r2SCAN+rVV10 predicts that tetragonal La5SbS4 (space group No. 139) has an imaginary part of the interband dielectric function at 0.5 eV of 29, an imaginary part of the interband dielectric function at 0.75 eV of 8.1, an imaginary part of the interband dielectric function at 1 eV of 4.3, an imaginary part of the interband dielectric function at 1.25 eV of 2.8, an imaginary part of the interband dielectric function at 1.5 eV of 2.5 and an imaginary part of the interband dielectric function at 2 eV of 2.9.
DFT-HSE06 gives substitutional C on the As site in orthorhombic BaCaMgAsP (space group No. 36) an E(+1/0) - E_VBM of 0.10 eV, an E_CBM - E(+1/0) of 1.21 eV, an E(0/−1) - E_VBM of 0.82 eV and an E_CBM - E(0/−1) of 0.49 eV.
DFT-r2SCAN gives tetragonal intermetallic TiTa2Nb5 (space group No. 139) a shear modulus of 33.2 GPa, an E-modulus of 93.2 GPa, a Poisson's ratio (μ) of 0.40, a density ρ of 10.1 g/cc, a B of 163 GPa and a universal anisotropic index of 0.36.
r2SCAN+rVV10 gives monoclinic SiTeS (space group No. 14) (T = 300 K) an a-axis lattice thermal conductivity of a single 100 nm grain of 0.76 W/mK, a phonon thermal conductivity in the b direction inside one 100 nm grain of 1.3 W/mK and a lattice thermal conductivity along the c axis within a single 100 nm grain of 2.4 W/mK.
HSE06+D3 gives monoclinic indium aluminum telluride InAlTe3 (space group No. 11) (sheared by +2.4% between the [010] and [001] axes) a computed band gap of 1.12 eV.
r2SCAN+rVV10 predicts that orthorhombic copper indium tin selenide CuInSn2Se5 (space group No. 36) has a plasma energy ħω_p of 1.76 eV, a root-mean-square Fermi velocity of 2.79 ×10⁵ m/s, a product of resistivity and mean free path of 51.7 ×10⁻¹⁶ Ω m², a ħω_p,min of 0.48 eV, a maximum plasma energy ħω_p of 2.89 eV and a best-axis ρλ of 20.5 ×10⁻¹⁶ Ω m².
DFT-r2SCAN predicts that rhombohedral Sc8As3PS3 (space group No. 166) has a λ_dip (reflectance) of 670 nm and a R_min at the reflectivity dip of 25 %.
r2SCAN+rVV10 with HSE06 band edges gives a N vacancy in hexagonal boron nitride (BN) (space group No. 194) (remark: The perfect crystal gains by a distortion that a defect or a carrier set off in another calculation, so it is probably unstable at 0 K, and these numbers are for the undistorted form; From another starting structure this defect rearranged the whole cell, so a lower form exists, its energies are upper limits, and its levels may be wrong) a 0–0 transition energy for hole capture starting from charge state 0 of 2.82 eV, a relaxation energy E_rel (hole capture, initial charge 0) of 0.57 eV, an average phonon energy ⟨ħω⟩ for hole trapping at a defect of charge 0 of 113 meV, a Huang–Rhys factor (lower bound) for hole capture in the 0 charge state of 5.0, a classical barrier ΔEb for non-radiative hole capture in the 0 charge state of 2.23 eV and a PL peak position for radiative hole capture by the 0 charge state of 2.25 eV.